First-principles data

crystal; symmetry; method; result
InGaN2; R-3m; WC; electron band mass 0.28 m_0
orthorhombic BiSbSe3; Pnma; hybrid DFT (HSE06); calculated band gap 1.4 eV
lanthanum gallium germanide (LaGa2Ge2); P63/mmc; DFT-PBE; "crystal density 5.77 g/cm^3; E_compound − E_competing phases 82 meV atom⁻¹; E_coh 3.77 eV/atom; density of states at the Fermi level 0.69 per eV per atom"
vanadium tungsten oxide (V2WO8); Cm; hybrid DFT (HSE06); calculated band gap 2.7 eV